At the DFT-PBEsol level, indium bismuthide [P4/nmm, No. 129] (+1.5% shear deformation between [100] and [001]) (remark: without LO-TO splitting) shows an ω_max(Γ) of 117 cm⁻¹. According to r2SCAN+U+rVV10, CoMnO₄ [P2/m, No. 10] has a calculated band gap Eg of 1.4 eV. According to DFT-r2SCAN, Ca3Ta3WN8 [R-3m] has a R(450 nm) of 33 %, a R(550 nm) of 27 %, a R(633 nm) of 18 % and a R(650 nm) of 15 %. According to r2SCAN+rVV10, K₂SnCl₆(100) covered by cubic C(100), coincidence cell 2 has a work of separation (WoS) of 0.221 J m-2, a closest atomic contact across the interface of 3.09 Å and a potential step due to the interface dipole of 0.507 eV. According to DFT-r2SCAN, In₅GaTe₈ [I4̄, No. 82] has a cell volume per atom of 33 Å3/atom. At the r2SCAN+rVV10 level, a-Ta₀.₇₈Si₀.₂₂O₂.₃₉ (remark: a learned potential made the glass) shows a density of 6.44 g/cm³. According to r2SCAN+rVV10 with HSE06 band edges, Cd on Hg's site in HgCd3Te4 [I-42m] (in the growth that favours it most) has a formation energy (EF = Eg/2) of -0.02 eV. At the DFT-PBEsol level, Ni₇As₂Te [I4/mmm, No. 139] (remark: without LO-TO splitting) shows an ω_max(Γ) of 290 cm⁻¹.